Calculated properties

When Ru5SnTi4 in P4/mmm is calculated with r2SCAN, the unscreened Drude plasma frequency ħω_p is 3.10 eV, the lowest unscreened intraband plasma energy over electric-field directions is 1.01 eV, the lowest plasmon excitation energy is 14.01 eV, the solar absorptivity of the opaque material is 44 %, the visible light transmission (VLT) through a 10 nm film is 12 % and the energy width ΔE of the hyperbolic window is 0.16 eV.
When Ca2NpO6Pb in R3 is calculated with r²SCAN+U, the Np spin moment magnitude (with SOC) is 1.00 μ_B.
When SbSnTi6 in Pm-3 is calculated with r2SCAN, the saturation magnetic polarisation Js is 0.50 T and the spin polarization of the density of states at the Fermi level is -45 %.
We ran r2SCAN on YCuF6 in R-3 (at 300 K) and found that its phonon frequency at 50% of cumulative κ_lat (grain size 100 nm) is 48 cm^-1 and its phonon frequency at 90% of cumulative κ_lat (grain size 100 nm) is 245 cm^-1.
We ran r²SCAN+rVV10 on Cr2Li3Te6U in C2/m and found that its plasma energy is 0.60 eV, its rms Fermi velocity ⟨v_F²⟩^(1/2) is 2.08 ×10⁵ m/s, its bulk resistivity × electron mean free path is 298 ×10⁻¹⁶ Ω m², its smallest principal plasma frequency is 0.54 eV, its maximum plasma energy ħω_p is 0.65 eV and its electrical resistivity times electron mean free path (ρ·λ) for transport along the best axis is 260 ×10⁻¹⁶ Ω m².
We ran r²SCAN shifted to the HSE06 gap on Mn2P12W in C2/c and found that its long-wavelength refractive index is 4.15, its high-frequency dielectric constant is 17.2, its n at 589 nm is 4.78, its optical anisotropy Δn in the long-wavelength limit is 0.082, its 589 nm birefringence is 0.316 and its E_onset (direct absorption, α = 1/μm) is 1.07 eV.
When CoCsS3Tm in Cmcm is calculated with r²SCAN+rVV10, the formation energy is -1.63 eV/atom.
We ran r2SCAN on CaGeP2 in C2/c and found that its mean Bader atomic volume of calcium is 14.5 Å^3, its mean Bader atomic volume of germanium is 16.2 Å^3 and its mean Bader atomic volume of phosphorus is 29.6 Å^3.
We ran r2SCAN on ZrMnRuRh in F-43m (remark: metallic, and in good metals electrons carry most of the heat) and found that its B/G ratio is 2.55, its longitudinal sound velocity vL is 5.49 km s⁻¹, its speed of sound (transverse waves) is 2.79 km s⁻¹, its mean sound velocity vm is 3.12 km s⁻¹, its θD is 371 K and its κL,min is 0.98 W/(m K).
We ran r²SCAN+rVV10 on monolayer MoTe2 on VS2 and found that its work of separation without relaxation is 0.343 J/m^2, its monolayer–substrate separation is 3.436 Å, its WF of the contact is 5.680 eV and its vacuum level change (sheet-covered minus bare surface) is -0.659 eV.
We ran r²SCAN+rVV10 on spinel Cr2CuTe4 and found that its plasma energy is 2.58 eV, its rms Fermi velocity ⟨v_F²⟩^(1/2) is 4.33 ×10⁵ m/s, its bulk resistivity × electron mean free path is 35.3 ×10⁻¹⁶ Ω m² and its degree of transport spin polarisation is 0.0 %.
When F3Ni in R-3 is calculated with r²SCAN+U, the vibrational contribution to the free energy at 50 K is 62 meV/atom, the vibrational contribution to the free energy at 100 K is 61 meV/atom, the vibrational contribution to the free energy at 200 K is 52 meV/atom, the vibrational contribution to the free energy at 298 K is 36 meV/atom, the vibrational contribution to the free energy at 600 K is -51 meV/atom and the vibrational contribution to the free energy at 1000 K is -223 meV/atom.
We ran r²SCAN+rVV10 on Ag6Br8Mg in Fm-3m and found that its energy above the convex hull is 11 meV/atom, its crystal binding energy relative to isolated atoms is 2.86 eV/atom and its density ρ is 5.84 g/cm^3.
We ran r²SCAN with HSE06 band edges on V_{N} in Li2Mg2NO9P3 in P213 and found that its trap level Et − Ev (3+/+) is 2.40 eV, its trap depth Ec − Et (3+/+) is 5.06 eV, its trap level Et − Ev (+/0) is 4.55 eV, its trap depth Ec − Et (+/0) is 2.90 eV, its trap level Et − Ev (0/-) is 4.80 eV and its trap depth Ec − Et (0/-) is 2.66 eV.
When the antiperovskite CdNNi3 (100) surface (NiCd termination above Ni2N) is calculated with r2SCAN, the workfunction is 4.42 eV.
We ran r²SCAN+rVV10 on I3MgRb in P63/mmc and found that its cell volume per atom is 39.1 Å3/atom.